We ran r²SCAN with HSE06 band edges on substitutional chromium on the hafnium site in CaBi₂HfO₆ (R3, no. 146) (remark: further charges may be stable) and found that its transition level above valence band (+1/0) is 1.46 eV, its transition level below conduction band (+1/0) is 2.83 eV, its transition level above valence band (0/-1) is 1.60 eV and its transition level below conduction band (0/-1) is 2.69 eV.
When substitutional carbon on the arsenic site in Ca₈AsP₃I₄ (R3̄m, no. 166) is calculated with DFT-HSE06, the transition level above valence band (+1/0) is 0.41 eV, the transition level below conduction band (+1/0) is 1.85 eV, the transition level above valence band (0/-1) is 1.11 eV and the transition level below conduction band (0/-1) is 1.16 eV.
When P vacancy in MgP2 (P43212) (site 8b at 0.02 0.02 0.63) is calculated with r²SCAN with HSE06 band edges, the transition level above valence band (+1/0) is 1.13 eV, the transition level below conduction band (+1/0) is 1.02 eV, the transition level above valence band (0/-1) is 1.27 eV and the transition level below conduction band (0/-1) is 0.89 eV.
We ran DFT-HSE06 on Ta on Y's site in amorphous Y2O3 (mean over sites) (remark: this method failed its lab check; a learned potential made the glass) and found that its transition level above valence band (+2/0) is 4.25 eV and its transition level below conduction band (+2/0) is 0.93 eV.
When a vacancy on the germanium sublattice in ordered CdGe₀.₅Si₀.₅P₂ (I4̄, no. 82) is calculated with r²SCAN with HSE06 band edges, the transition level above valence band (-3/-4) is 1.67 eV and the transition level below conduction band (-3/-4) is 0.42 eV.
We ran DD-RSH-CAM on substitutional magnesium on the scandium site in cubic scandium sesquioxide (Ia3̄, no. 206) (crystallographic site 24d, x/a = 0.29, y/b = 0, z/c = 0.25) (remark: further charges may be stable) and found that its transition level above valence band (+1/-1) is 1.92 eV and its transition level below conduction band (+1/-1) is 5.36 eV.
We ran DFT-HSE06 on substitutional tin on the indium site in ordered AgIn₀.₅Ga₀.₅Te₂ (I4̄, no. 82) and found that its transition level above valence band (+1/0) is 0.91 eV and its transition level below conduction band (+1/0) is 0.22 eV.
When substitutional tin on the indium site in double perovskite Sr₂InTaO₆ is calculated with r²SCAN with HSE06 band edges (remark: further charges may be stable), the transition level above valence band (+1/-1) is 4.70 eV and the transition level below conduction band (+1/-1) is 1.15 eV.
We ran r²SCAN with HSE06 band edges on substitutional vanadium on the beryllium site in antifluorite diberyllium carbide and found that its transition level above valence band (+3/+2) is 0.28 eV, its transition level below conduction band (+3/+2) is 1.63 eV, its transition level above valence band (+2/+1) is 0.57 eV, its transition level below conduction band (+2/+1) is 1.34 eV, its transition level above valence band (+1/0) is 1.63 eV and its transition level below conduction band (+1/0) is 0.28 eV.
When Zn on Ga's site in BaGaF5 (P212121) is calculated with r²SCAN with HSE06 band edges (remark: further charges may be stable; Its formation energy is below zero at every Fermi level, so either the crystal takes up this defect in bulk, or a competing phase that would limit it isn't listed), the transition level above valence band (0/-1) is 3.62 eV and the transition level below conduction band (0/-1) is 4.92 eV.
When the tantalum-hydrogen pair (Ta_Hf–Hᵢ) in hafnium(IV) oxide (HfO₂) (Pca2₁, no. 29) is calculated with DFT-r2SCAN (remark: some electrons of Ta_Hf–H_i(-5) may be the host's own), the transition level above valence band (-3/-5) is 4.76 eV.
When substitutional nitrogen on the oxygen site in Sr₂CoTaO₆ (Fm3̄m, no. 225) is calculated with DD-RSH-CAM, the transition level above valence band (+1/0) is 1.89 eV, the transition level below conduction band (+1/0) is 3.79 eV, the transition level above valence band (0/-1) is 2.62 eV and the transition level below conduction band (0/-1) is 3.05 eV.